First-principles data

NiRuRhIr intermetallic (R3m, No. 160) by DFT-r2SCAN => volume of the unit cell (hexagonal axes, 12 atoms) 158.0 Å³, volume per atom 13.17 Å³
Ba1 I1 Sb1 (P4/nmm, No. 129) by r²SCAN+rVV10 => volume of the conventional unit cell (Z = 2) 222.3 Å³, volume per atom 37.05 Å³
CdNi2TeO6 (R3) by r²SCAN+U => conventional cell volume (hexagonal axes, 30 atoms) 339.3 Å³
NiAgBr6 (C2/m) by optB88-vdW => volume of the conventional unit cell (16 atoms) 419.1 Å³, volume per atom 26.19 Å³